First-principles data

HSE predicts that monoclinic HgCd3Te4 (Pc, monoclinic) has an atomic volume of 35.3 Å3/atom.

r²SCAN predicts that CaRh3SiGe (P-6m2) has a formation energy per atom of -0.86 eV atom⁻¹.